L21 SnCo2Ti | DFT (PBEsol) | unit cell volume (Z = 4): 216.6 Å³
YLuZr (P3m1) | r2SCAN meta-GGA | unit cell volume: 83.92 Å³ | number of atoms in the cell: 3